Computed values

| formula | symmetry | method | result |
|---|---|---|---|
| RbTlNpBr6 (rubidium thallium neptunium bromide) | P-31c | r2SCAN+rVV10 | effective density of states in the valence band at room temperature 4.8e+20 per cm³; energy separation to the next valence band of the same spin 0.00 eV; splitting between the highest spin-up and highest spin-down valence states 0.17 eV |
| GdInF6 (gadolinium indium fluoride) | Fm-3m | DFT-r2SCAN | effective density of states in the valence band at room temperature 8.8e+20 per cm³; energy separation to the next valence band of the same spin 0.00 eV; splitting between the highest spin-up and highest spin-down valence states 0.63 eV |
| CrInSbO6 | P42nm | r2SCAN+U | effective density of states in the valence band at room temperature 1.2e+20 per cm³; energy separation to the next valence band of the same spin 0.00 eV; splitting between the highest spin-up and highest spin-down valence states 0.25 eV |
| CsZn2CrBr8 | R-3 | r2SCAN+U+rVV10 | effective density of states in the valence band at room temperature 6.2e+20 per cm³; energy separation to the next valence band of the same spin 0.00 eV; splitting between the highest spin-up and highest spin-down valence states 0.00 eV |
| TlCr2PaO8 (thallium chromium protactinium oxide) | C2/m | DFT-r2SCAN | effective density of states in the valence band at room temperature 2e+20 per cm³; energy separation to the next valence band of the same spin 0.09 eV; splitting between the highest spin-up and highest spin-down valence states 2.30 eV |
| TlBi2CrO6 (thallium bismuth chromium oxide) | R3 | r2SCAN+U | effective density of states in the valence band at room temperature 2.5e+20 per cm³; energy separation to the next valence band of the same spin 0.30 eV; splitting between the highest spin-up and highest spin-down valence states 0.71 eV |
| MgFe3Cr2VP6O24 | P1 | r2SCAN+U | effective density of states in the valence band at room temperature 5.7e+20 per cm³; energy separation to the next valence band of the same spin 0.47 eV; splitting between the highest spin-up and highest spin-down valence states 0.10 eV |
| SrEuCN2Br2 | Cm | DFT-r2SCAN | effective density of states in the valence band at room temperature 1.7e+21 per cm³; energy separation to the next valence band of the same spin 0.00 eV |
| VCrLi4Te2O12 | P1 | DFT-r2SCAN | effective density of states in the valence band at room temperature 1.2e+20 per cm³; energy separation to the next valence band of the same spin 0.25 eV; splitting between the highest spin-up and highest spin-down valence states 1.50 eV |
| C10H8CuN2O6V2 | P-1 | r2SCAN+rVV10 | effective density of states in the valence band at room temperature 1.2e+21 per cm³; energy separation to the next valence band of the same spin 0.44 eV; splitting between the highest spin-up and highest spin-down valence states 0.16 eV |
| NaLiUCl6 (sodium lithium uranium chloride) | P-31c | r2SCAN+U | effective density of states in the valence band at room temperature 1.4e+21 per cm³; energy separation to the next valence band of the same spin 0.00 eV; splitting between the highest spin-up and highest spin-down valence states 1.45 eV |
| CsRbO2Cl | Cm | r2SCAN+rVV10 | effective density of states in the valence band at room temperature 2.3e+20 per cm³; energy separation to the next valence band of the same spin 2.50 eV; splitting between the highest spin-up and highest spin-down valence states 0.48 eV |
| LiIn2VCl5 (lithium indium vanadium chloride) | Cmc21 | r2SCAN+U+rVV10 | effective density of states in the valence band at room temperature 5.8e+19 per cm³; energy separation to the next valence band of the same spin 0.03 eV; splitting between the highest spin-up and highest spin-down valence states 0.53 eV |
| Mg3Cr2O8 (magnesium chromium oxide) | C2221 | r2SCAN+U | effective density of states in the valence band at room temperature 1.4e+21 per cm³; energy separation to the next valence band of the same spin 0.00 eV; splitting between the highest spin-up and highest spin-down valence states 1.94 eV |
| CsMgMnCl6 (cesium magnesium manganese chloride) | C2 | r2SCAN+U+rVV10 | effective density of states in the valence band at room temperature 3.6e+20 per cm³; energy separation to the next valence band of the same spin 0.56 eV; splitting between the highest spin-up and highest spin-down valence states 0.65 eV |
| Sr4RhO6 | R-3c | DFT-r2SCAN | effective density of states in the valence band at room temperature 1.5e+20 per cm³; energy separation to the next valence band of the same spin 0.00 eV; splitting between the highest spin-up and highest spin-down valence states 0.19 eV |
| Bi2MnCrO6 (bismuth manganese chromium oxide) | P1 | r2SCAN+U | effective density of states in the valence band at room temperature 1.9e+20 per cm³; energy separation to the next valence band of the same spin 0.21 eV; splitting between the highest spin-up and highest spin-down valence states 1.00 eV |
| MgInVCl6 | C2 | r2SCAN+U+rVV10 | effective density of states in the valence band at room temperature 1.3e+19 per cm³; energy separation to the next valence band of the same spin 0.78 eV; splitting between the highest spin-up and highest spin-down valence states 0.02 eV |
| CsCaTiCl6 (cesium calcium titanium chloride) | C2 | r2SCAN+U+rVV10 | effective density of states in the valence band at room temperature 3.6e+20 per cm³; energy separation to the next valence band of the same spin 1.82 eV; splitting between the highest spin-up and highest spin-down valence states 1.90 eV |
| Cr2LiSbO6 | R3 | r2SCAN+U | effective density of states in the valence band at room temperature 1.2e+21 per cm³; energy separation to the next valence band of the same spin 0.03 eV; splitting between the highest spin-up and highest spin-down valence states 1.40 eV |
| Sr7Ru4O19 (strontium ruthenium oxide) | C2/m | DFT-HSE06 | effective density of states in the valence band at room temperature 6.6e+20 per cm³ |
| BaSr2Mn2Si4O14 | C2 | r2SCAN+U | effective density of states in the valence band at room temperature 1.1e+21 per cm³; energy separation to the next valence band of the same spin 0.01 eV; splitting between the highest spin-up and highest spin-down valence states 0.69 eV |
| CaPu2Se4 | I-42d | DFT-r2SCAN | effective density of states in the valence band at room temperature 4e+20 per cm³; energy separation to the next valence band of the same spin 0.00 eV; splitting between the highest spin-up and highest spin-down valence states 0.64 eV |
| Rb2NaTiCl6 (rubidium sodium titanium chloride) | Immm | r2SCAN+U+rVV10 | effective density of states in the valence band at room temperature 9e+19 per cm³; energy separation to the next valence band of the same spin 1.70 eV; splitting between the highest spin-up and highest spin-down valence states 1.71 eV |